1. Ti₆PdSn₂ in P6̄2m: r2SCAN plasma frequency ω_p 2.01 eV, square root of the mean-square Fermi velocity 2.02 ×10⁵ m/s, ρλ 28.3 ×10⁻¹⁶ Ω m², minimum plasma energy ħω_p 1.10 eV, max. plasma freq. 3.11 eV, product of bulk resistivity and mean free path (ρ_0λ) along the optimal axis 12.8 ×10⁻¹⁶ Ω m²
2. InMoS₂ in P6₃/mmc: r2SCAN+rVV10 plasma frequency ω_p 5.68 eV, square root of the mean-square Fermi velocity 8.33 ×10⁵ m/s, ρλ 14.7 ×10⁻¹⁶ Ω m², minimum plasma energy ħω_p 4.14 eV, max. plasma freq. 6.31 eV, product of bulk resistivity and mean free path (ρ_0λ) along the optimal axis 13.9 ×10⁻¹⁶ Ω m²
3. BaIrAsF in P4/nmm: r2SCAN plasma frequency ω_p 3.02 eV, square root of the mean-square Fermi velocity 4.68 ×10⁵ m/s, ρλ 25.5 ×10⁻¹⁶ Ω m², minimum plasma energy ħω_p 0.27 eV, max. plasma freq. 3.69 eV, product of bulk resistivity and mean free path (ρ_0λ) along the optimal axis 17.1 ×10⁻¹⁶ Ω m²
4. Sc₅TaRu₆ in Cmmm: r2SCAN plasma frequency ω_p 6.05 eV, square root of the mean-square Fermi velocity 6.29 ×10⁵ m/s, ρλ 9.13 ×10⁻¹⁶ Ω m², minimum plasma energy ħω_p 5.94 eV, max. plasma freq. 6.20 eV, product of bulk resistivity and mean free path (ρ_0λ) along the optimal axis 8.94 ×10⁻¹⁶ Ω m²
5. Sr₂Zn₅Ge in Cmcm: r2SCAN plasma frequency ω_p 3.14 eV, square root of the mean-square Fermi velocity 3.76 ×10⁵ m/s, ρλ 20.9 ×10⁻¹⁶ Ω m², minimum plasma energy ħω_p 2.75 eV, max. plasma freq. 3.57 eV, product of bulk resistivity and mean free path (ρ_0λ) along the optimal axis 17.2 ×10⁻¹⁶ Ω m²
6. MnGaCr₂Te₆ in R3: r2SCAN+rVV10 plasma frequency ω_p 1.22 eV, square root of the mean-square Fermi velocity 2.67 ×10⁵ m/s, ρλ 94.4 ×10⁻¹⁶ Ω m², minimum plasma energy ħω_p 1.18 eV, max. plasma freq. 1.30 eV, product of bulk resistivity and mean free path (ρ_0λ) along the optimal axis 82.2 ×10⁻¹⁶ Ω m²
7. Ca3Ni6PdB2 in R-3m: r2SCAN plasma frequency ω_p 2.52 eV, square root of the mean-square Fermi velocity 3.99 ×10⁵ m/s, ρλ 32.9 ×10⁻¹⁶ Ω m², minimum plasma energy ħω_p 2.09 eV, max. plasma freq. 3.22 eV, product of bulk resistivity and mean free path (ρ_0λ) along the optimal axis 22.0 ×10⁻¹⁶ Ω m²
8. GdYb2VO6 in C2/m: r2SCAN+U plasma frequency ω_p 0.38 eV, square root of the mean-square Fermi velocity 0.21 ×10⁵ m/s, ρλ 85.0 ×10⁻¹⁶ Ω m², minimum plasma energy ħω_p 0.24 eV, max. plasma freq. 0.46 eV, product of bulk resistivity and mean free path (ρ_0λ) along the optimal axis 62.2 ×10⁻¹⁶ Ω m²
9. Hf₂Au₂In in P4₂/mnm: r2SCAN plasma frequency ω_p 2.44 eV, square root of the mean-square Fermi velocity 3.54 ×10⁵ m/s, ρλ 32.5 ×10⁻¹⁶ Ω m², minimum plasma energy ħω_p 1.72 eV, max. plasma freq. 2.73 eV, product of bulk resistivity and mean free path (ρ_0λ) along the optimal axis 27.3 ×10⁻¹⁶ Ω m²
10. ZrFeRu₂C in P4/mmm: r2SCAN plasma frequency ω_p 3.53 eV, square root of the mean-square Fermi velocity 5.12 ×10⁵ m/s, ρλ 20.9 ×10⁻¹⁶ Ω m², minimum plasma energy ħω_p 2.95 eV, max. plasma freq. 4.46 eV, product of bulk resistivity and mean free path (ρ_0λ) along the optimal axis 13.6 ×10⁻¹⁶ Ω m²
11. NbCoPt₂ in P4/mmm: r2SCAN plasma frequency ω_p 3.85 eV, square root of the mean-square Fermi velocity 4.05 ×10⁵ m/s, ρλ 14.5 ×10⁻¹⁶ Ω m², minimum plasma energy ħω_p 3.81 eV, max. plasma freq. 3.86 eV, product of bulk resistivity and mean free path (ρ_0λ) along the optimal axis 14.5 ×10⁻¹⁶ Ω m²
12. YNiIn₂ in Cmcm: r2SCAN plasma frequency ω_p 3.63 eV, square root of the mean-square Fermi velocity 5.07 ×10⁵ m/s, ρλ 20.2 ×10⁻¹⁶ Ω m², minimum plasma energy ħω_p 2.88 eV, max. plasma freq. 4.35 eV, product of bulk resistivity and mean free path (ρ_0λ) along the optimal axis 14.2 ×10⁻¹⁶ Ω m²
13. HfV2Ni9 in P4/mmm: r2SCAN plasma frequency ω_p 1.92 eV, square root of the mean-square Fermi velocity 1.45 ×10⁵ m/s, ρλ 22.6 ×10⁻¹⁶ Ω m², minimum plasma energy ħω_p 1.18 eV, max. plasma freq. 2.20 eV, product of bulk resistivity and mean free path (ρ_0λ) along the optimal axis 17.2 ×10⁻¹⁶ Ω m²
14. MoIrP in Pnma: r2SCAN plasma frequency ω_p 1.28 eV, square root of the mean-square Fermi velocity 2.09 ×10⁵ m/s, ρλ 71.8 ×10⁻¹⁶ Ω m², minimum plasma energy ħω_p 1.05 eV, max. plasma freq. 1.57 eV, product of bulk resistivity and mean free path (ρ_0λ) along the optimal axis 50.0 ×10⁻¹⁶ Ω m²
15. Sc₃Co₇Ni₂ in R3̄m: r2SCAN plasma frequency ω_p 3.45 eV, square root of the mean-square Fermi velocity 2.59 ×10⁵ m/s, ρλ 13.2 ×10⁻¹⁶ Ω m², minimum plasma energy ħω_p 3.43 eV, max. plasma freq. 3.49 eV, product of bulk resistivity and mean free path (ρ_0λ) along the optimal axis 13.1 ×10⁻¹⁶ Ω m²
16. ReIr2 in Cmcm: r2SCAN plasma frequency ω_p 5.93 eV, square root of the mean-square Fermi velocity 6.15 ×10⁵ m/s, ρλ 9.17 ×10⁻¹⁶ Ω m², minimum plasma energy ħω_p 3.97 eV, max. plasma freq. 7.53 eV, product of bulk resistivity and mean free path (ρ_0λ) along the optimal axis 6.12 ×10⁻¹⁶ Ω m²
17. Pt8Zn2Sb in C2/m: r2SCAN plasma frequency ω_p 3.54 eV, square root of the mean-square Fermi velocity 3.37 ×10⁵ m/s, ρλ 15.1 ×10⁻¹⁶ Ω m², minimum plasma energy ħω_p 3.27 eV, max. plasma freq. 3.99 eV, product of bulk resistivity and mean free path (ρ_0λ) along the optimal axis 12.7 ×10⁻¹⁶ Ω m²
18. Ca₂Cu₂Au in C2/m: r2SCAN plasma frequency ω_p 3.91 eV, square root of the mean-square Fermi velocity 5.43 ×10⁵ m/s, ρλ 19.0 ×10⁻¹⁶ Ω m², minimum plasma energy ħω_p 3.42 eV, max. plasma freq. 4.21 eV, product of bulk resistivity and mean free path (ρ_0λ) along the optimal axis 16.8 ×10⁻¹⁶ Ω m²
19. Mo2Mn4Ga3C3 in C2/c: r2SCAN plasma frequency ω_p 2.71 eV, square root of the mean-square Fermi velocity 3.08 ×10⁵ m/s, ρλ 22.6 ×10⁻¹⁶ Ω m², minimum plasma energy ħω_p 2.21 eV, max. plasma freq. 3.00 eV, product of bulk resistivity and mean free path (ρ_0λ) along the optimal axis 19.2 ×10⁻¹⁶ Ω m²
20. ScCo₂Al in Pmma: r2SCAN plasma frequency ω_p 3.27 eV, square root of the mean-square Fermi velocity 3.05 ×10⁵ m/s, ρλ 16.4 ×10⁻¹⁶ Ω m², minimum plasma energy ħω_p 2.51 eV, max. plasma freq. 3.90 eV, product of bulk resistivity and mean free path (ρ_0λ) along the optimal axis 13.5 ×10⁻¹⁶ Ω m²
21. Sc₃AgGa₁₂ in P4/mmm: r2SCAN plasma frequency ω_p 5.33 eV, square root of the mean-square Fermi velocity 7.40 ×10⁵ m/s, ρλ 14.0 ×10⁻¹⁶ Ω m², minimum plasma energy ħω_p 4.24 eV, max. plasma freq. 5.80 eV, product of bulk resistivity and mean free path (ρ_0λ) along the optimal axis 12.1 ×10⁻¹⁶ Ω m²
22. Li₆Ir₂Ga in R3̄m: r2SCAN plasma frequency ω_p 5.51 eV, square root of the mean-square Fermi velocity 6.84 ×10⁵ m/s, ρλ 12.0 ×10⁻¹⁶ Ω m², minimum plasma energy ħω_p 3.09 eV, max. plasma freq. 8.47 eV, product of bulk resistivity and mean free path (ρ_0λ) along the optimal axis 5.33 ×10⁻¹⁶ Ω m²
23. HfMoMn4 in F-43m: r2SCAN plasma frequency ω_p 1.69 eV, square root of the mean-square Fermi velocity 1.63 ×10⁵ m/s, ρλ 30.9 ×10⁻¹⁶ Ω m²
24. Nb8PdGe2Sb4 in I-42m: r2SCAN plasma frequency ω_p 2.86 eV, square root of the mean-square Fermi velocity 3.38 ×10⁵ m/s, ρλ 21.9 ×10⁻¹⁶ Ω m², minimum plasma energy ħω_p 2.82 eV, max. plasma freq. 2.95 eV, product of bulk resistivity and mean free path (ρ_0λ) along the optimal axis 19.4 ×10⁻¹⁶ Ω m²
25. Co₂ZnGa in P4/mmm: r2SCAN plasma frequency ω_p 3.96 eV, square root of the mean-square Fermi velocity 3.73 ×10⁵ m/s, ρλ 12.3 ×10⁻¹⁶ Ω m², minimum plasma energy ħω_p 3.82 eV, max. plasma freq. 4.03 eV, product of bulk resistivity and mean free path (ρ_0λ) along the optimal axis 11.9 ×10⁻¹⁶ Ω m²
26. Ni₅SnTe₂ in I4/mmm: r2SCAN+rVV10 plasma frequency ω_p 3.11 eV, square root of the mean-square Fermi velocity 3.84 ×10⁵ m/s, ρλ 20.9 ×10⁻¹⁶ Ω m², minimum plasma energy ħω_p 1.01 eV, max. plasma freq. 3.74 eV, product of bulk resistivity and mean free path (ρ_0λ) along the optimal axis 14.5 ×10⁻¹⁶ Ω m²
27. Cu₂TiSn in P6₃/mmc: r2SCAN plasma frequency ω_p 1.96 eV, square root of the mean-square Fermi velocity 2.70 ×10⁵ m/s, ρλ 37.3 ×10⁻¹⁶ Ω m², minimum plasma energy ħω_p 1.86 eV, max. plasma freq. 2.13 eV, product of bulk resistivity and mean free path (ρ_0λ) along the optimal axis 30.8 ×10⁻¹⁶ Ω m²
28. PtSn in Pnma: r2SCAN plasma frequency ω_p 4.74 eV, square root of the mean-square Fermi velocity 8.72 ×10⁵ m/s, ρλ 19.9 ×10⁻¹⁶ Ω m², minimum plasma energy ħω_p 4.21 eV, max. plasma freq. 5.08 eV, product of bulk resistivity and mean free path (ρ_0λ) along the optimal axis 17.8 ×10⁻¹⁶ Ω m²
29. Fr₄Ag₃F₁₀ in I4/mmm: r2SCAN plasma frequency ω_p 2.07 eV, square root of the mean-square Fermi velocity 3.82 ×10⁵ m/s, ρλ 46.0 ×10⁻¹⁶ Ω m², minimum plasma energy ħω_p 0.15 eV, max. plasma freq. 2.54 eV, product of bulk resistivity and mean free path (ρ_0λ) along the optimal axis 30.7 ×10⁻¹⁶ Ω m²
30. Ti₂MoRh₉ in P4/mmm: r2SCAN plasma frequency ω_p 5.23 eV, square root of the mean-square Fermi velocity 5.15 ×10⁵ m/s, ρλ 9.75 ×10⁻¹⁶ Ω m², minimum plasma energy ħω_p 4.73 eV, max. plasma freq. 5.47 eV, product of bulk resistivity and mean free path (ρ_0λ) along the optimal axis 8.74 ×10⁻¹⁶ Ω m²
31. FrPtSb in P2₁/c: r2SCAN+rVV10 plasma frequency ω_p 1.31 eV, square root of the mean-square Fermi velocity 2.92 ×10⁵ m/s, ρλ 92.0 ×10⁻¹⁶ Ω m², minimum plasma energy ħω_p 0.80 eV, max. plasma freq. 1.54 eV, product of bulk resistivity and mean free path (ρ_0λ) along the optimal axis 71.2 ×10⁻¹⁶ Ω m²
32. YSn₂Bi in P4/mmm: r2SCAN+rVV10 plasma frequency ω_p 6.30 eV, square root of the mean-square Fermi velocity 9.68 ×10⁵ m/s, ρλ 12.8 ×10⁻¹⁶ Ω m², minimum plasma energy ħω_p 5.44 eV, max. plasma freq. 7.73 eV, product of bulk resistivity and mean free path (ρ_0λ) along the optimal axis 9.32 ×10⁻¹⁶ Ω m²